DFT results

Compound	Space group	Case	Functional	Mean distance from Ga to its 4 nearest neighbours [Å]	Mean distance from Al to its 4 nearest neighbours [Å]
monoclinic Cu2AlGaTe4	Pc	(2,2) superlattice	HSE06	2.642	2.633